At the r²SCAN+rVV10 shifted to the HSE06 gap level, CsCeNiS3 [Cmcm] shows a zero-frequency electronic refractive index of 2.61, a clamped-ion dielectric permittivity ε(∞) of 6.79, a RI at 589 nm of 2.93, a static electronic birefringence of 0.607, a birefringence at 589 nm of 0.764 and a direct absorption onset at α = 1 μm⁻¹ of 1.66 eV.
At the r²SCAN+U shifted to the HSE06 gap level, FeAl(BO3)2 [R-3] shows a zero-frequency electronic refractive index of 1.87, a clamped-ion dielectric permittivity ε(∞) of 3.50, a RI at 589 nm of 1.92, a static electronic birefringence of 0.064, a birefringence at 589 nm of 0.066 and an Abbe number Vd of 26.